Simulation summary

| Formula | Space group | Case | Method | Remark | Result |
|---|---|---|---|---|---|
| La2Si2N4S | P21 | (0 0 1) slab | PBEsol | may be polar | surface energy 1.74 J/m² |
| Cu3Ir2Pt | P-6m2 | fixed PtNi2Cu3 cell | MACE-MPA-0 (machine-learned potential) | without LO-TO splitting | highest zone-center phonon 274 cm⁻¹ |
| La5NS4 | I4/mmm | (110) surface, 8.6 Å film | WC | - | work function 2.16 eV |
| CuIr2Ti | P4/mmm | - | WC | doubtful: the average over energy may be far from the value at the Fermi level itself, and can even change the other way | density of states within about 0.4 eV of the Fermi level 0.728 states/eV per atom |
| InAu2AgSr | I-4m2 | - | r2SCAN | - | states at the Fermi level per eV per atom of its element (Sr 4d) 0.32; states at the Fermi level per eV per atom of its element (Ag 4d) 0.037; states at the Fermi level per eV per atom of its element (Au 5d) 0.064; states at the Fermi level per eV per atom of its element (In 5s) 0.091; states at the Fermi level per eV per atom of its element (In 5p) 0.57 |
| Cu5Mg7Ca | Imm2 | - | r2SCAN | - | states at the Fermi level 0.38 per eV per atom |
| CuCr2O7·2H2O | P21/c | - | r²SCAN+U+rVV10 | - | Curie Weiss temperature 1.4 K |
| α-quartz silica | - | Na_i–Ga_Si pair | HSE06 | the host may rearrange around Ga_Si–Na_i(-2); Ga_Si–Na_i(-2) may not be converged; some electrons of Ga_Si–Na_i(-2) may be the host's own | net spin moment (charge -2) 0 μB |